DFT results

MnCu4C2S2 (P1) / r2SCAN+rVV10 / unit cell volume: 768.4 Å³ / number of atoms in the cell: 54
Fe2GaMoO6 (R3) / r2SCAN+U / unit cell volume (hexagonal axes, Z = 3): 315.6 Å³ / volume per atom: 10.52 Å³
Pt4Bi3Sb5 (Pm) / r²SCAN / unit-cell volume: 299.3 Å³ / number of atoms in the cell: 12
Sr2MgReO6 (Fm-3m) / PBE / volume of the conventional unit cell (Z = 4): 506.8 Å³ / volume per atom: 12.67 Å³
CaPt3 (Pm-3m) / PBE / volume of the unit cell (Z = 1): 68.92 Å³
Cs2PdPb5 (I4/mcm) / r2SCAN+rVV10 / cell volume (32 atoms): 1294 Å³
Fe2GeO4 (Fd-3m) / r²SCAN / unit-cell volume (Z = 8): 589.7 Å³
CuZnS2 (P-6m2) / PBE+D3(BJ) / cell volume: 223.3 Å³ / number of atoms in the cell: 12 / volume per atom: 18.60 Å³
TaWSi2 (Amm2) / LDA / volume of the unit cell (8 atoms): 114.5 Å³ / volume per atom: 14.32 Å³
ZrNbTi2Si4 (Pm) / optPBE-vdW / volume of the conventional unit cell: 127.9 Å³ / number of atoms in the cell: 8
Sn2Si5C (I-4) / vdW-DF-cx / cell volume V (Z = 2): 324.5 Å³ / volume per atom: 20.28 Å³
ordered NiAl1.5In0.5 (Pn-3m) / PBEsol / volume of the unit cell: 192.2 Å³ / number of atoms in the cell: 12
SnSi2 (Fm-3m) / GFN1-xTB (tight binding) / conventional cell volume: 261.8 Å³ / number of formula units Z: 4
ordered GaP0.6As0.4 (R3m) / r²SCAN / conventional cell volume (hexagonal axes): 636.5 Å³ / number of atoms in the cell: 30 / volume per atom: 21.22 Å³
C2Cl4N3P (Cmcm) / r2SCAN+D3(BJ) / unit cell volume (40 atoms): 773.5 Å³ / volume per atom: 19.34 Å³
Li2Pt(OH)6 (P312) / r2SCAN+rVV10 / cell volume V: 114.6 Å³ / number of formula units Z: 1